{"compound": "BaIn2Sb", "space_group": "P4mm", "method": "PBEsol", "ρ0λ averaged over transport directions [10⁻¹⁶ Ω m²]": 37.18, "product of resistivity and electron mean free path in the ab plane [10⁻¹⁶ Ω m²]": 27.09, "(ρλ)_c [10⁻¹⁶ Ω m²]": 145.7, "polycrystalline Poisson's ratio ν (Hill average)": 0.248, "isotropic aggregate VP [km s⁻¹]": 3.057, "shear sound speed (polycrystalline) [km s⁻¹]": 1.768}